monoclinic Li2Y2PaSe6 [No. 12] by r2SCAN+rVV10 → Y 4d orbital occupancy per atom 1.8, Pa 6d orbital occupancy per atom 2.4, Pa 5f orbital occupancy per atom 1.8, barycentre of the filled part of the Pa 5f band referenced to the valence band edge Ev -1.08 eV, Se 4p orbital occupancy per atom 4.7, barycentre of the filled part of the Se 4p band referenced to the valence band edge Ev -3.22 eV
orthorhombic Zr2WO4(PO4)2(100) surface, top layer O, then O, O and P by r2SCAN → theoretical Eg(surface) 3.14 eV
monoclinic Pb2InNpCl8 [No. 10] by r2SCAN+U → theoretical minimum direct band gap 2.52 eV, theoretical SOC-corrected band gap 1.65 eV
fluorite AmO2 by r2SCAN → electronic DOS at the Fermi energy 0.70 per eV per atom
monoclinic Th2Mn2Si2C [No. 12] by r2SCAN → EFG tensor eigenvalue Vzz for Th -15.2 ×10²¹ V/m², electric field gradient asymmetry η at the thorium nucleus 0.71, absolute value of the nuclear quadrupole coupling constant of thorium 1142 MHz, max. NQR freq. (Th) 317 MHz, EFG tensor eigenvalue Vzz for Mn -4.71 ×10²¹ V/m², electric field gradient asymmetry η at the manganese nucleus 0.30
triclinic CaBr4 [No. 2] by r2SCAN → D_calc 3.74 g/cm^3, cohesive energy Ec 2.84 eV per atom
triclinic V4O7F5 [No. 1] by r2SCAN+U → elastic stiffness constant C45 -13.3 GPa, elastic stiffness constant C46 2.9 GPa, elastic stiffness constant C56 -8.1 GPa
Cr4Ir5Zn [P4/mmm] by r2SCAN → Cr 3d partial density of states at the Fermi level per eV per Cr atom 1.03, Ir 5d partial density of states at the Fermi level per eV per Ir atom 0.77, Zn 3d partial density of states at the Fermi level per eV per Zn atom 0.017
Ti3Pd5 [P4/mmm], +3% biaxial strain in the (001) plane, other dimensions held by PBEsol → average DOS within approximately ±0.2 eV of the Fermi level 0.667 states/eV per atom, ΔE vs. the undeformed cell 31.46 meV atom⁻¹, half-trace of the in-plane stress tensor (compression negative) 10.38 GPa
rhombohedral NaSr3IrO6 [No. 167] by r2SCAN → mh (∥ ab) 6.7 m0, mh* along c 20 m0
Hf3RhO [Cmcm] by r2SCAN → imaginary part of the interband dielectric function at 3 eV 11, imaginary part of the interband dielectric function at 5 eV 9.2
tetragonal ZrSiPo [No. 129] by HSE06 → net magnetization 0.00 Bohr magnetons per atom
monoclinic Ca5MgS6 [No. 12], at 300 K by r2SCAN → a-axis κph within one 100 nm crystallite 5.7 W/mK, single-grain lattice thermal conductivity κl (b axis, 100 nm grain) 5.2 W/mK, κL along c in a single 100 nm grain 5.6 W/mK
rutile GeO2 [No. 136], hydrogen at an interstitial site next to an oxygen vacancy defect by HSE06 (remark: the atom fills the vacancy) → association energy (v_{O}⁰ + H_{i}¹⁺ ⇌ (v_{O}-H_{i})¹⁺, isolated defects minus complex) 1.32 eV
Zr2AlSi [Pmmn] by r2SCAN → formation energy from the elements -0.78 eV per atom
tetragonal CrPt2Cd [No. 123], -1.2% uniaxial strain along [110] by PBEsol → average DOS within approximately ±0.4 eV of the Fermi level 0.692 states/eV per atom, largest atomic spin magnetic moment 2.028 Bohr magnetons, ΔE vs. the undeformed cell 1.279 meV atom⁻¹, uniaxial stress (+ tensile, − compressive) -2.280 GPa